formula	symmetry	theory	result
MoNbN2	I41/amd	MACE-MPA-0 (machine-learned potential)	conventional cell volume (Z = 4) 172.3 Å³
Y3Si6N11	P4bm	GFN1-xTB (tight binding)	conventional cell volume (Z = 2) 516.5 Å³; volume per atom 12.91 Å³
RbK2CuSi4	Ama2	r2SCAN	conventional cell volume 946.9 Å³; number of formula units Z 4
SrZrO3	Pnma	PBEsol	conventional cell volume 273.2 Å³; number of atoms in the cell 20
ordered Sc0.75In0.25N	C2/m	SevenNet-0 (machine-learned potential)	conventional cell volume (32 atoms) 378.4 Å³
Nb2Co	I4/mcm	HSE12	conventional cell volume 181.7 Å³; number of atoms in the cell 12; volume per atom 15.14 Å³
SnSiO4	Cmmm	SCAN	conventional cell volume (12 atoms) 118.0 Å³
CaPtPb2O6	Cmmm	HSE06	conventional cell volume (20 atoms) 276.2 Å³